* In6Pd4La [I-42m]: r2SCAN meta-GGA N_5d(E_F) of La in states/(eV·La atom) 0.52, N_4f(E_F) of La in states/(eV·La atom) 0.059, N_4d(E_F) of Pd in states/(eV·Pd atom) 0.15, N_5s(E_F) of In in states/(eV·In atom) 0.032, N_5p(E_F) of In in states/(eV·In atom) 0.34
* Sc8CP3Te4 [R-3m]: r2SCAN meta-GGA N_3d(E_F) of Sc in states/(eV·Sc atom) 0.69, N_2p(E_F) of C in states/(eV·C atom) 0.053, N_3p(E_F) of P in states/(eV·P atom) 0.057, N_5s(E_F) of Te in states/(eV·Te atom) 0.005, N_5p(E_F) of Te in states/(eV·Te atom) 0.084
* TaRh2Cu [Fm-3m]: r2SCAN meta-GGA N_5d(E_F) of Ta in states/(eV·Ta atom) 0.33, N_4d(E_F) of Rh in states/(eV·Rh atom) 0.20, N_3d(E_F) of Cu in states/(eV·Cu atom) 0.038
* AlZn15Ag4 [P4/mmm]: r2SCAN meta-GGA N_4d(E_F) of Ag in states/(eV·Ag atom) 0.053, N_3d(E_F) of Zn in states/(eV·Zn atom) 0.009, N_3p(E_F) of Al in states/(eV·Al atom) 0.32
* In3CuY4 [P4/mmm]: r2SCAN meta-GGA N_4d(E_F) of Y in states/(eV·Y atom) 0.86, N_3d(E_F) of Cu in states/(eV·Cu atom) 0.15, N_5s(E_F) of In in states/(eV·In atom) 0.037, N_5p(E_F) of In in states/(eV·In atom) 0.26
* Zr2GeSb [R-3m]: r2SCAN meta-GGA N_4d(E_F) of Zr in states/(eV·Zr atom) 0.81, N_4s(E_F) of Ge in states/(eV·Ge atom) 0.009, N_4p(E_F) of Ge in states/(eV·Ge atom) 0.12, N_5s(E_F) of Sb in states/(eV·Sb atom) 0.008, N_5p(E_F) of Sb in states/(eV·Sb atom) 0.18
* GaRh3La2 [R-3m]: r2SCAN meta-GGA N_5d(E_F) of La in states/(eV·La atom) 0.33, N_4f(E_F) of La in states/(eV·La atom) 0.055, N_4d(E_F) of Rh in states/(eV·Rh atom) 0.28, N_4s(E_F) of Ga in states/(eV·Ga atom) 0.009, N_4p(E_F) of Ga in states/(eV·Ga atom) 0.33
* Pd5Cu5B2 [F-43m]: r2SCAN meta-GGA N_4d(E_F) of Pd in states/(eV·Pd atom) 0.20, N_3d(E_F) of Cu in states/(eV·Cu atom) 0.12, N_2p(E_F) of B in states/(eV·B atom) 0.31
* Ga2Ag4Sr [P42/mnm]: r2SCAN meta-GGA N_4d(E_F) of Sr in states/(eV·Sr atom) 0.46, N_4d(E_F) of Ag in states/(eV·Ag atom) 0.061, N_4s(E_F) of Ga in states/(eV·Ga atom) 0.054, N_4p(E_F) of Ga in states/(eV·Ga atom) 0.67
* Sn2CdGd [P4/mmm]: r2SCAN meta-GGA N_5d(E_F) of Gd in states/(eV·Gd atom) 0.41, N_4f(E_F) of Gd in states/(eV·Gd atom) 0.086, N_4d(E_F) of Cd in states/(eV·Cd atom) 0.008, N_5s(E_F) of Sn in states/(eV·Sn atom) 0.057, N_5p(E_F) of Sn in states/(eV·Sn atom) 0.33
* Sr2PtGa3Al4 [P-4m2]: r2SCAN meta-GGA N_4d(E_F) of Sr in states/(eV·Sr atom) 0.32, N_5d(E_F) of Pt in states/(eV·Pt atom) 0.22, N_4s(E_F) of Ga in states/(eV·Ga atom) 0.027, N_4p(E_F) of Ga in states/(eV·Ga atom) 0.25, N_3p(E_F) of Al in states/(eV·Al atom) 0.21
* Zn2LaBa [P4/mmm]: r2SCAN meta-GGA N_5d(E_F) of Ba in states/(eV·Ba atom) 0.63, N_5d(E_F) of La in states/(eV·La atom) 0.91, N_4f(E_F) of La in states/(eV·La atom) 0.14, N_3d(E_F) of Zn in states/(eV·Zn atom) 0.007
* Ir4HfY2Si3 [P-4m2]: r2SCAN meta-GGA N_4d(E_F) of Y in states/(eV·Y atom) 0.44, N_5d(E_F) of Hf in states/(eV·Hf atom) 0.50, N_5d(E_F) of Ir in states/(eV·Ir atom) 0.24, N_3p(E_F) of Si in states/(eV·Si atom) 0.26
* ZnAgSr [Pnma]: r2SCAN meta-GGA N_4d(E_F) of Sr in states/(eV·Sr atom) 0.76, N_4d(E_F) of Ag in states/(eV·Ag atom) 0.034, N_3d(E_F) of Zn in states/(eV·Zn atom) 0.004
* Ba3Ni2Zn [Pnma]: r2SCAN meta-GGA N_5d(E_F) of Ba in states/(eV·Ba atom) 0.59, N_3d(E_F) of Ni in states/(eV·Ni atom) 0.29, N_3d(E_F) of Zn in states/(eV·Zn atom) 0.008
* SnCu2Y2 [Immm]: r2SCAN meta-GGA N_4d(E_F) of Y in states/(eV·Y atom) 1.05, N_3d(E_F) of Cu in states/(eV·Cu atom) 0.082, N_5s(E_F) of Sn in states/(eV·Sn atom) 0.028, N_5p(E_F) of Sn in states/(eV·Sn atom) 0.30
* Co3Zr3Ge3H2 [P-62m]: r2SCAN meta-GGA N_4d(E_F) of Zr in states/(eV·Zr atom) 0.44, N_3d(E_F) of Co in states/(eV·Co atom) 0.85, N_4s(E_F) of Ge in states/(eV·Ge atom) 0.019, N_4p(E_F) of Ge in states/(eV·Ge atom) 0.15, N_1s(E_F) of H in states/(eV·H atom) 0.049
* ZnAu2La [Cmcm]: r2SCAN meta-GGA N_5d(E_F) of La in states/(eV·La atom) 1.26, N_4f(E_F) of La in states/(eV·La atom) 0.15, N_5d(E_F) of Au in states/(eV·Au atom) 0.074, N_3d(E_F) of Zn in states/(eV·Zn atom) 0.011
* MnNiSi [Pnma]: r2SCAN meta-GGA N_3d(E_F) of Mn in states/(eV·Mn atom) 0.33, N_3d(E_F) of Ni in states/(eV·Ni atom) 0.17, N_3p(E_F) of Si in states/(eV·Si atom) 0.15
* Sr2TaNbO6 [Fm-3m]: r2SCAN meta-GGA N_4d(E_F) of Sr in states/(eV·Sr atom) 0.054, N_5d(E_F) of Ta in states/(eV·Ta atom) 0.67, N_4d(E_F) of Nb in states/(eV·Nb atom) 1.25, N_2p(E_F) of O in states/(eV·O atom) 0.051
* Mn2AsP [P-6m2]: r2SCAN meta-GGA N_3d(E_F) of Mn in states/(eV·Mn atom) 0.51, N_4s(E_F) of As in states/(eV·As atom) 0.028, N_4p(E_F) of As in states/(eV·As atom) 0.36, N_3p(E_F) of P in states/(eV·P atom) 0.16
* Pt2Mg8Ge [C2/m]: r2SCAN meta-GGA N_5d(E_F) of Pt in states/(eV·Pt atom) 0.11, N_4s(E_F) of Ge in states/(eV·Ge atom) 0.029, N_4p(E_F) of Ge in states/(eV·Ge atom) 0.36
* Ca2Fe2Co3C4 [Fmmm]: r2SCAN meta-GGA N_3d(E_F) of Ca in states/(eV·Ca atom) 0.11, N_3d(E_F) of Fe in states/(eV·Fe atom) 0.30, N_3d(E_F) of Co in states/(eV·Co atom) 0.18, N_2p(E_F) of C in states/(eV·C atom) 0.063
* Zn2RhSr3 [Pnma]: r2SCAN meta-GGA N_4d(E_F) of Sr in states/(eV·Sr atom) 0.57, N_4d(E_F) of Rh in states/(eV·Rh atom) 0.40, N_3d(E_F) of Zn in states/(eV·Zn atom) 0.007